Simulation summary

| Compound | Symmetry | Functional | Result |
|---|---|---|---|
| ScAuSr2O6 | Fm-3m | DFT-r2SCAN | G 89.9 GPa; tensile modulus 227 GPa; Poisson's ratio σ 0.26; crystallographic density D_x 6.59 g/cm^3; bulk modulus under hydrostatic loading 158 GPa; universal anisotropy index (5G_V/G_R + K_V/K_R − 6) 0.23 |
| InCu2SbS4 | Cm | r²SCAN+rVV10 | G 21 GPa; tensile modulus 57 GPa |
| GaInMgSe4 | I-4 | r²SCAN+rVV10 | G 19.5 GPa; tensile modulus 49.8 GPa; Poisson's ratio σ 0.28; crystallographic density D_x 4.72 g/cm^3; bulk modulus under hydrostatic loading 37.4 GPa; universal anisotropy index (5G_V/G_R + K_V/K_R − 6) 1.2 |
| Ag3SiTe4 | I-42m | r²SCAN+rVV10 | G 9 GPa; tensile modulus 25 GPa |